Simulation summary

When Sc₂TaB₆ [P6/mmm, No. 191] is calculated with DFT (r2SCAN), the Sc 3d PDOS per atom integrated over occupied states is 1.9, the centre of gravity of the occupied Sc 3d states with respect to the Fermi energy is -2.97 eV, the Ta 5d PDOS per atom integrated over occupied states is 3.8, the centre of gravity of the occupied Ta 5d states with respect to the Fermi energy is -3.45 eV, the B 2p PDOS per atom integrated over occupied states is 2.5 and the centre of gravity of the occupied B 2p states with respect to the Fermi energy is -4.39 eV. We ran r²SCAN+rVV10 on RbCdGeP₂ [P1̄, No. 2] and found that its Ge 4p PDOS per atom integrated over occupied states is 2.5, its P 3p PDOS per atom integrated over occupied states is 4.1 and its P 3p-band center vs. VBM (occupied states) is -2.17 eV. We ran DFT (r2SCAN) on Yb4YO(BO3)3 [Cm] and found that its Yb 5d PDOS per atom integrated over occupied states is 0.9, its Yb 5d-band center vs. VBM (occupied states) is -7.36 eV, its Yb 4f PDOS per atom integrated over occupied states is 13.8, its Yb 4f-band center vs. VBM (occupied states) is -0.15 eV, its Y 4d PDOS per atom integrated over occupied states is 1.2 and its Y 4d-band center vs. VBM (occupied states) is -7.09 eV. We ran DFT (r2SCAN) on LiErSe₂ [R3̄m, No. 166] and found that its Er 5d PDOS per atom integrated over occupied states is 1.8, its Se 4p PDOS per atom integrated over occupied states is 4.9 and its Se 4p-band center vs. VBM (occupied states) is -1.93 eV. When Sr₃(PO₄)₂ (strontium phosphate) [P2₁/c, No. 14] is calculated with DFT (r2SCAN), the P 3p PDOS per atom integrated over occupied states is 1.0, the P 3p-band center vs. VBM (occupied states) is -4.43 eV, the O 2p PDOS per atom integrated over occupied states is 5.1 and the O 2p-band center vs. VBM (occupied states) is -2.14 eV. We ran DFT (r2SCAN) on Sr₄Ga(CN₂)N₃ [P2₁/c, No. 14] and found that its N 2p PDOS per atom integrated over occupied states is 4.4 and its N 2p-band center vs. VBM (occupied states) is -2.55 eV. We ran r²SCAN+rVV10 on C6H18CaN2O7 [C2/c] and found that its H 1s PDOS per atom integrated over occupied states is 0.5 and its H 1s-band center vs. VBM (occupied states) is -5.20 eV. When Sr₂PdPtZn [Imm2, No. 44] is calculated with DFT (r2SCAN), the Pd 4d PDOS per atom integrated over occupied states is 9.6, the centre of gravity of the occupied Pd 4d states with respect to the Fermi energy is -2.97 eV, the Pt 5d PDOS per atom integrated over occupied states is 9.4, the centre of gravity of the occupied Pt 5d states with respect to the Fermi energy is -3.02 eV, the Zn 3d PDOS per atom integrated over occupied states is 10 and the centre of gravity of the occupied Zn 3d states with respect to the Fermi energy is -7.34 eV. We ran r²SCAN+U on BaLa₄Cu₅O₁₂ [P4/m, No. 83] and found that its Cu 3d PDOS per atom integrated over occupied states is 9.2, its Cu 3d-band center vs. VBM (occupied states) is -3.77 eV, its O 2p PDOS per atom integrated over occupied states is 5.0 and its O 2p-band center vs. VBM (occupied states) is -2.67 eV. When YZrCu₂Ga₂ [P6̄m2, No. 187] is calculated with DFT (r2SCAN), the Ga 4s PDOS per atom integrated over occupied states is 1.2, the centre of gravity of the occupied Ga 4s states with respect to the Fermi energy is -6.67 eV, the Ga 4p PDOS per atom integrated over occupied states is 2.6 and the centre of gravity of the occupied Ga 4p states with respect to the Fermi energy is -2.39 eV. When HfPd8Sn2 [C2/m] is calculated with DFT (r2SCAN), the Hf 5d PDOS per atom integrated over occupied states is 2.7, the centre of gravity of the occupied Hf 5d states with respect to the Fermi energy is -3.03 eV, the Pd 4d PDOS per atom integrated over occupied states is 9.3, the centre of gravity of the occupied Pd 4d states with respect to the Fermi energy is -2.95 eV, the Sn 5s PDOS per atom integrated over occupied states is 1.4 and the centre of gravity of the occupied Sn 5s states with respect to the Fermi energy is -7.94 eV. When HfRh₄Zn₂Al [P4/mmm, No. 123] is calculated with DFT (r2SCAN), the Al 3p PDOS per atom integrated over occupied states is 2.4 and the centre of gravity of the occupied Al 3p states with respect to the Fermi energy is -3.76 eV.